Crystal, Space group, Functional, Remark, Result
PtV4S8, P63/mmc, r2SCAN, -, Néel point 122 K; T_ord (mean field) 160 K; ΘCW 40 K; total magnon bandwidth W_mag 153 meV; spin-wave velocity along the fastest direction 41 km s⁻¹
Tl2RuCl4F2, C2/m, r2SCAN+rVV10, -, Néel point 10 K; T_ord (mean field) 15 K; ΘCW -18 K; total magnon bandwidth W_mag 4.4 meV; spin-wave velocity along the fastest direction 3.0 km s⁻¹; lowest magnon velocity 1.2 km s⁻¹
RbK2CoO4, I-42m, r2SCAN+U, -, Néel point 2.3 K; T_ord (mean field) 5.3 K; ΘCW -10 K; total magnon bandwidth W_mag 0.70 meV
ScCoSb, P63mc, r2SCAN, -, Néel point 60 K; T_ord (mean field) 94 K
SrLaMnNbO6, Pc, r2SCAN+U, -, Néel point 8.1 K; T_ord (mean field) 15 K; ΘCW -38 K
Zn2MnSbO6, P21/m, r2SCAN+U, "Some of its fitted couplings may be false, so none of these values can be relied on", Néel point 28 K; T_ord (mean field) 45 K; ΘCW 25 K; total magnon bandwidth W_mag 10 meV; spin-wave velocity along the fastest direction 1.4 km s⁻¹; lowest magnon velocity 0.67 km s⁻¹
Cu2Mg(PO4)2, P1, r2SCAN+U, -, Néel point 11 K; T_ord (mean field) 21 K; ΘCW -13 K; total magnon bandwidth W_mag 14 meV; spin-wave velocity along the fastest direction 4.0 km s⁻¹; lowest magnon velocity 0.93 km s⁻¹
MgTiI4, P2/m, r2SCAN+U+rVV10, -, Néel point 2.6 K; T_ord (mean field) 6.4 K; ΘCW -14 K; total magnon bandwidth W_mag 2.4 meV